DFT results

* Ba₆ZnCo₅Si₆O₂₄ in P1: r2SCAN+U average Bader charge of Ba 1.65 e, average Bader charge of Zn 1.33 e, average Bader charge of Co 1.35 e, average Bader charge of Si 3.30 e, average Bader charge of O -1.57 e
* Na2LiLaI6 in R3: r2SCAN+rVV10 average Bader charge of Na 0.86 e, average Bader charge of Li 0.92 e, average Bader charge of La 1.89 e, average Bader charge of I -0.76 e
* ordered Sc₃GeTe₁.₅S₀.₅ in C2/m: DFT-r2SCAN average Bader charge of Sc 1.59 e, average Bader charge of Ge -1.98 e, average Bader charge of Te -1.33 e, average Bader charge of S -1.63 e
* Ta3Nb4Mo2 in C2/m: DFT-r2SCAN average Bader charge of Ta 0.13 e, average Bader charge of Nb 0.15 e, average Bader charge of Mo -0.51 e
* NbCu in Cmcm: DFT-r2SCAN average Bader charge of Nb 0.52 e, average Bader charge of Cu -0.52 e
* YAl₂Sn₂ in Cmcm: DFT-r2SCAN average Bader charge of Y 1.50 e, average Bader charge of Al 0.04 e, average Bader charge of Sn -0.79 e
* K2LiU2S6 in C2/m: r2SCAN+rVV10 average Bader charge of K 0.82 e, average Bader charge of Li 0.91 e, average Bader charge of U 2.16 e, average Bader charge of S -1.15 e
* La₂PdSn₂ in C2/m: DFT-r2SCAN average Bader charge of La 1.48 e, average Bader charge of Pd -1.03 e, average Bader charge of Sn -0.97 e
* K3NpPu3S8 in R-3m: r2SCAN+rVV10 average Bader charge of K 0.82 e, average Bader charge of Np 2.02 e, average Bader charge of Pu 1.83 e, average Bader charge of S -1.25 e
* YCo₂Rh₂B₄ in P4₂mc: DFT-r2SCAN average Bader charge of Y 1.81 e, average Bader charge of Co 0.09 e, average Bader charge of Rh -0.43 e, average Bader charge of B -0.28 e
* Sr4Bi2Sb in I-42d: r2SCAN+rVV10 average Bader charge of Sr 1.36 e, average Bader charge of Bi -1.77 e, average Bader charge of Sb -1.90 e
* Rb₂AsHCl₆ in Cm: r2SCAN+rVV10 average Bader charge of Rb 0.88 e, average Bader charge of As 1.37 e, average Bader charge of H 0.42 e, average Bader charge of Cl -0.59 e
* ZrFeAs in Pnma: DFT-r2SCAN average Bader charge of Zr 1.41 e, average Bader charge of Fe 0.08 e, average Bader charge of As -1.49 e
* Na₄MgSi₂Te₆ in C2: r2SCAN+rVV10 average Bader charge of Na 0.85 e, average Bader charge of Mg 1.64 e, average Bader charge of Si 0.78 e, average Bader charge of Te -1.10 e
* Pb2NpS4 in Pbam: r2SCAN+rVV10 average Bader charge of Pb 1.10 e, average Bader charge of Np 2.04 e, average Bader charge of S -1.06 e
* La₃MgAl₈ in R3m: DFT-r2SCAN average Bader charge of La 1.07 e, average Bader charge of Mg 1.45 e, average Bader charge of Al -0.58 e
* RbP₄N₇ in Pnma: DFT-r2SCAN average Bader charge of Rb 0.86 e, average Bader charge of P 3.65 e, average Bader charge of N -2.21 e
* Sm4N2S3 in C2/m: DFT-r2SCAN average Bader charge of Sm 1.92 e, average Bader charge of N -1.75 e, average Bader charge of S -1.39 e
* ZnCoP2O7 in P21/c: r2SCAN+U average Bader charge of Zn 1.46 e, average Bader charge of Co 1.51 e, average Bader charge of P 3.89 e, average Bader charge of O -1.54 e
* Cs₃Ag(PO₄)₂ in C2/m: DFT-r2SCAN average Bader charge of Cs 0.90 e, average Bader charge of Ag 1.24 e, average Bader charge of P 3.83 e, average Bader charge of O -1.45 e
* Hf₆CrRu₅ in Immm: DFT-r2SCAN average Bader charge of Hf 1.49 e, average Bader charge of Cr -0.37 e, average Bader charge of Ru -1.71 e
* Mg₃Ni₂₀B₆ in Fm-3m: DFT-r2SCAN average Bader charge of Mg 1.61 e, average Bader charge of Ni -0.14 e, average Bader charge of B -0.34 e
* Na3VSiO4(BO3) in P21/m: r2SCAN+U average Bader charge of Na 0.89 e, average Bader charge of V 2.28 e, average Bader charge of Si 3.31 e, average Bader charge of B 2.39 e, average Bader charge of O -1.52 e
* LaFe₂P₂ in I4/mmm: DFT-r2SCAN average Bader charge of La 1.53 e, average Bader charge of Fe 0.44 e, average Bader charge of P -1.20 e